Computed values

Within PET-OMAD-S (machine-learned potential), Sr2Mg2ZnHg3Si4 [#1] (remark: doubtful) is found to have a conventional cell volume of 515.9 Å³ and a number of formula units Z of 2. Li2SbF5 [Cm] was studied in DFT-r2SCAN, where its unit-cell volume (16 atoms) equals 220.2 Å³.